Calculated properties

AuSc$_{2}$YN [P4/mmm] by DFT (r2SCAN) → states at the Fermi level 0.59 per eV per atom
Zn$_{3}$Pt$_{4}$Sr$_{2}$Sb [P$\bar{4}$m2] by DFT (r2SCAN) → states at the Fermi level 0.32 per eV per atom
TaZrC$_{2}$ [R$\bar{3}$m] by DFT (r2SCAN) → states at the Fermi level 0.27 per eV per atom
In$_{3}$Zr$_{4}$Y$_{2}$N$_{3}$ [C2/c] by DFT (r2SCAN) → states at the Fermi level 0.30 per eV per atom